DFT results

PBEsol+DMFT at 600 K with a fixed double counting, paramagnetic predicts that monoclinic TiNb$_{5}$C$_{6}$ in C2/m, #12 has a band gap of the paramagnetic state from DMFT of 0.0 eV, a mass enhancement m*/m from DFT+DMFT of 1.07, a linear specific-heat coefficient γ (DMFT, per f.u.) of 11.5 mJ/(mol K²), an instantaneous local moment (DFT+DMFT) of 1.654 μB and a DMFT persistent local moment of 0.06 μB.

r2SCAN meta-GGA gives orthorhombic Sr$_{2}$PdGe$_{3}$ in Fmmm, #69 an optical reflectivity R at 450 nm of 42 %, an optical reflectivity R at 550 nm of 39 %, an optical reflectivity R at 633 nm of 39 % and an optical reflectivity R at 650 nm of 40 %.

DFT (PBEsol) predicts that orthorhombic KLi$_{2}$Sb in Pmmn, #59 has a ΔH$_{f}$ of -0.57 eV per atom.

r2SCAN meta-GGA gives monoclinic Mg$_{3}$GaSn$_{2}$ in C2/c, #15 a 4s-projected electron count per Ga site in the occupied bands of 1.6, a normalized first moment of the occupied Ga 4s projected density of states about E$_{F}$ of -5.71 eV, a 4p-projected electron count per Ga site in the occupied bands of 2.6, a normalized first moment of the occupied Ga 4p projected density of states about E$_{F}$ of -2.99 eV, a 5s-projected electron count per Sn site in the occupied bands of 1.7 and a normalized first moment of the occupied Sn 5s projected density of states about E$_{F}$ of -7.14 eV.

r2SCAN meta-GGA predicts that Ba2As2O7 in P-1 has a calculated density of 4.87 g/cm3, an energy above the convex hull of competing phases of -5 meV atom⁻¹ and a crystal binding energy relative to isolated atoms of 4.98 eV per atom.

r2SCAN meta-GGA gives tetragonal Ti$_{2}$RhGa in P4/mmm, #123 an unscreened plasma frequency of 4.90 eV, an RMS Fermi velocity of 4.12 ×10⁵ m/s, a ρλ of 8.97 ×10⁻¹⁶ Ω m², a lowest plasma frequency ω$_{p}$ of 4.79 eV, a max. plasma freq. of 4.95 eV and a resistivity scaling figure of merit ρλ for the best axis of 8.64 ×10⁻¹⁶ Ω m².

rMS-RPBEl predicts that hexagonal SnAs in P6$_{3}$/mmc, #194 has a volume of 29.0 A^3/atom.

r2SCAN meta-GGA gives rhombohedral Bi$_{2}$CdTcO$_{6}$ in R3, #146 a spacing between the uppermost valence band and the next one of like spin of 0.14 eV.

SevenNet-0 (machine-learned potential) predicts that triclinic NaCuHgGeSSe$_{3}$ in P1, #1 (with the lattice vectors of NaCuHgSnSSe$_{3}$) has a lowest optical phonon frequency at Γ (imaginary shown as negative) of 23.94 1/cm.

r2SCAN+rVV10 predicts that CsGaS$_{2}$-mC16 in C2/c, #15 has a ΔH$_{f}$ of -1.26 eV per atom.

r2SCAN+SOC gives cubic MnRh$_{3}$S$_{4}$ in P$\bar{4}$3m, #215 a magnetocrystalline anisotropy coefficient of -0.62 MJ/m³ and a MCA energy of -0.61 meV per magnetic atom.

r2SCAN meta-GGA predicts that orthorhombic Zn$_{2}$Ga$_{2}$O$_{5}$ in Cmcm, #63 has a theoretical energy band gap of 1.59 eV.

r2SCAN with HSE06 band edges gives Al on Sn's site in Sr4Hf3SnO12 in P-1 (remark: further charges may be stable) a number of unpaired electrons per defect of charge 0 of 1 and a number of unpaired electrons per defect of charge -1 of 0.00.

DFT (PBEsol) predicts that V4N3 in I4/mmm has a volume of 9.3 A^3/atom.

r2SCAN meta-GGA gives monoclinic Y$_{2}$S$_{3}$ in C2/m, #12 a shear modulus of 34 GPa and a modulus of elasticity of 84 GPa.

r2SCAN meta-GGA predicts that monoclinic La$_{6}$Ir$_{2}$C in P2$_{1}$/c, #14 has a density of states at the Fermi energy including spin-orbit interaction of 0.90 per eV per atom and a spin-orbit-corrected cohesive energy E$_{coh}$ of 5.33 eV per atom.

TM predicts that FeB-type MnB in Pnma (-1% biaxial strain in the (100) plane) has a net magnetization of 0.95 μB per atom. Experiment gives unstrained MnB (Pnma) a saturation moment per atom of 0.96 μB.

rVV10 gives monoclinic Zr$_{3}$TiP$_{2}$Te$_{4}$ in Pm, #6 a lowest optical phonon frequency at Γ (imaginary shown as negative) of 68.99 1/cm.

r2SCAN meta-GGA predicts that NiSn in P63/mmc has a DOS at E$_{F}$ of 0.48 per eV per atom.

r2SCAN meta-GGA predicts that EuTaO4 in C2/c (at 300 K) has a frequency at 50% cumulative lattice thermal conductivity of 65 1/cm and a frequency at 90% cumulative lattice thermal conductivity of 284 1/cm.

r2SCAN with HSE06 band edges gives the interface between Ta and InAlP$_{2}$ (001) (remark: this method failed a lab check: a barrier's change between two contacts on one III–V crystal; this method failed a lab check: a barrier's change between two nitrides or other such compounds on Si or Ge) an n-type Schottky barrier of 1.03 eV and a p-type Schottky barrier of 1.20 eV.

r2SCAN+SOC gives tetragonal Ni$_{9}$Zn$_{2}$Ga in P4/mmm, #123 a magnetocrystalline anisotropy coefficient of -0.065 MJ/m³, a MCA energy of -0.0059 meV per magnetic atom and a magnetic polarization J (spin only) of 0.35 T.

r2SCAN meta-GGA predicts that tetragonal Ag$_{4}$SeF$_{3}$ in I4/mmm, #139 has an interband ε$_{2}$ at 0.5 eV of 4.0, an interband ε$_{2}$ at 0.75 eV of 0.66, an interband ε$_{2}$ at 1 eV of 0.13, an interband ε$_{2}$ at 1.25 eV of 3.3, an interband ε$_{2}$ at 1.5 eV of 6.5 and an interband ε$_{2}$ at 2 eV of 1.2.

r2SCAN meta-GGA gives tetragonal V$_{5}$W$_{2}$Cr in I4/mmm, #139 a principal EFG component V$_{zz}$ at the W site of -4.52 ×10²¹ V/m², an EFG asymmetry (W) of 0.92, a principal EFG component V$_{zz}$ at the Cr site of 0.45 ×10²¹ V/m², an EFG asymmetry (Cr) of 0.00, a magnitude of C$_{Q}$(Cr) of 1.63 MHz and a highest-frequency Cr NQR line of 0.814 MHz.